YNiF₅ (C2/c, No. 15) by r²SCAN+U -> elastic constant (C11) 224 GPa, elastic constant (C12) 40.5 GPa, elastic constant (C13) 72.7 GPa, elastic constant (C22) 162 GPa, elastic constant (C23) 75.3 GPa, elastic constant (C33) 145 GPa
Ga₈O₅(BO₄)(BO₃)₃ (Cm, No. 8) by r²SCAN -> elastic constant (C46) 4.7 GPa
BaZnIn3 (I4mm) by r²SCAN -> elastic constant (C11) 70.2 GPa, elastic constant (C12) 19.6 GPa, elastic constant (C13) 36.4 GPa, elastic constant (C33) 71.2 GPa, elastic constant (C44) 32.3 GPa, elastic constant (C66) 27.5 GPa
AgFeO2 (C2/c) by r²SCAN+U -> elastic constant (C44) 52.9 GPa, elastic constant (C55) 41.3 GPa, elastic constant (C66) 24.3 GPa, elastic constant (C15) 47.4 GPa, elastic constant (C25) 8.1 GPa, elastic constant (C35) -37.8 GPa
Sc₄AgZn₃ (P4/mmm, No. 123) by r²SCAN -> elastic constant (C11) 116 GPa, elastic constant (C12) 68.9 GPa, elastic constant (C13) 66.7 GPa, elastic constant (C33) 118 GPa, elastic constant (C44) 67.2 GPa, elastic constant (C66) 67.6 GPa
K₂LiCoF₆ (Immm, No. 71) by r²SCAN+U -> elastic constant (C44) 40.3 GPa, elastic constant (C55) 37.8 GPa, elastic constant (C66) 7.7 GPa
Pt₇Zn₃ (C2/m, No. 12) by r²SCAN -> elastic constant (C11) 319 GPa, elastic constant (C12) 200 GPa, elastic constant (C13) 164 GPa, elastic constant (C22) 295 GPa, elastic constant (C23) 185 GPa, elastic constant (C33) 316 GPa
V₄FeRh₄ (I4/mmm, No. 139) by r²SCAN -> elastic constant (C11) 273 GPa, elastic constant (C12) 207 GPa, elastic constant (C13) 193 GPa, elastic constant (C33) 281 GPa, elastic constant (C44) 125 GPa, elastic constant (C66) 45.3 GPa
Cr₂V₄O₁₃ (P2₁/c, No. 14) by r²SCAN+U -> elastic constant (C46) 9.3 GPa
HfSnO₄ (Cmmm, No. 65) by r²SCAN -> elastic constant (C11) 427 GPa, elastic constant (C12) 16.9 GPa, elastic constant (C13) 169 GPa, elastic constant (C22) 460 GPa, elastic constant (C23) 129 GPa, elastic constant (C33) 459 GPa
SrMg₂Ga₂N₄ (Cm, No. 8) by r²SCAN -> elastic constant (C44) 68.7 GPa, elastic constant (C55) 95.3 GPa, elastic constant (C66) 71.3 GPa, elastic constant (C15) -6.7 GPa, elastic constant (C25) -0.1 GPa, elastic constant (C35) 2.2 GPa
Ca₂LaIrO₆ (P2₁/c, No. 14) by r²SCAN -> elastic constant (C46) 2.7 GPa